Calculated properties

- erbium cobalt germanide (ErCoGe) (P6_3mc, #186): PBEsol+DMFT at 600 K with a fixed double counting, paramagnetic (remark: 4f levels left out; 4f moments left out) gap in the paramagnetic DMFT spectral function 0.0 eV, DMFT mass enhancement 1.60, Sommerfeld coefficient γ per formula unit from DMFT 12.4 mJ/(mol K²), largest DMFT instantaneous on-site magnetic moment (z component) 1.53 Bohr magnetons, largest long-lived local moment along one axis in paramagnetic DMFT 0.60 Bohr magnetons
- scandium manganese iron boride (Sc2MnFe5B2) (P4/mbm, #127): r2SCAN plasma frequency 3.04 eV, rms electron group velocity at EF 3.18 ×10⁵ m/s, electrical resistivity times electron MFP 19.3 ×10⁻¹⁶ Ω m², minimum plasma energy ħω_p 2.36 eV, highest plasma frequency ωp in any direction 4.09 eV, figure of merit ρλ along the optimal transport axis 12.0 ×10⁻¹⁶ Ω m²
- C21H14F2OS (P2_1, #4): r2SCAN+rVV10 shifted to the HSE06 gap static refractive index n(0) 1.90, ε∞ 3.60, refractive index at 589 nm 2.00, Δn (long-wavelength limit) 0.565, birefringence at 589 nm 0.720, constringence 11
- intermetallic Pt2VGa (P4/mmm, #123): r2SCAN interband ε2 at 3 eV 21, interband ε2 at 5 eV 9.6
- magnesium zinc oxide (Mg3ZnO4) (Imm2, #44), at 8 GPa: r2SCAN Tr(κL)/3 at room temperature 34.49 W m⁻¹ K⁻¹, isotopically pure lattice thermal conductivity κ_pure at room temperature, averaged over x, y and z 36.07 W m⁻¹ K⁻¹
- SrYSi4N7 (P6_3mc, #186), neutral nitrogen vacancy defect, site 6c at 0.49 0.51 0.73, N-rich: r2SCAN formation energy before geometry optimization 4.76 eV, total moment difference (final − initial) 1 Bohr magnetons
- ZnSeO3 (010) surface (Pbca, #61), O termination above Se: r2SCAN out-of-plane displacement of outer oxygen atoms (positive away from the slab centre) -1.19 angstrom
- C7H5FN3S4 (P-42_1m, #113): r2SCAN+rVV10 electric field gradient Vzz at F 27.8 ×10²¹ V/m², ηQ(F) 0.16
- Sn7Ge6Si3 (Pm): PBEsol cell volume per atom 27.0 Å^3/atom
- NaLi2Ba3SbBi2 (Imm2, #44): vdW-DF (remark: doubtful: it includes the strain energy of another functional's geometry) E_form -0.92 eV/atom
- a-Ti0.7Al0.3O1.13N0.48/GaN interface: r2SCAN with hybrid band edges (remark: a learned potential made the glass) valence band offset (VBO, barrier for holes) 0.048 eV
- amorphous Ge44Si23Se33: r2SCAN+rVV10 (remark: a learned potential made the glass) harmonic vibrational heat capacity per unit mass at 500 K 0.373 J/(g K), harmonic vibrational heat capacity per unit mass at 600 K 0.377 J/(g K)
- K2Mn2VO4(AsO4) (R3, #146): HSE06 highest Γ-point phonon frequency without LO–TO splitting (HSE06) 946 cm⁻¹, maximum IR mode intensity calculated with HSE06 3559 km/mol per formula unit, total IR intensity per unit volume (HSE06) 36.01 km/mol per Å³, HSE06-calculated ratio of the strongest infrared line's strength to the summed strength of all lines 44 %, wavenumber of the most intense infrared band calculated with HSE06 737 cm⁻¹
- In0.0625Al0.9375As/Al0.1875Ga0.8125As on AlP0.8125Sb0.1875(001): HSE06 + SOC conduction band step from In0.0625Al0.9375As to Al0.1875Ga0.8125As 0.158 eV, valence band step from Al0.1875Ga0.8125As to In0.0625Al0.9375As -0.405 eV, calculated band gap Eg of In0.0625Al0.9375As 1.836 eV, calculated band gap Eg of Al0.1875Ga0.8125As 1.589 eV
- LaPd2SnBi (P4/nmm): r2SCAN electric field gradient Vzz at Bi 12.9 ×10²¹ V/m², ηQ(Bi) 0.00, magnitude of the Bi quadrupole coupling constant 131 MHz, Bi NQR frequency ν_NQR (highest line) 21.9 MHz
- strontium magnesium antimonide (SrMg2Sb2) (P-3m1, #164): r2SCAN+rVV10 electric field gradient Vzz at Sr -0.38 ×10²¹ V/m², ηQ(Sr) 0.00, magnitude of the Sr quadrupole coupling constant 2.77 MHz, Sr NQR frequency ν_NQR (highest line) 0.461 MHz, electric field gradient Vzz at Mg 0.049 ×10²¹ V/m², ηQ(Mg) 0.00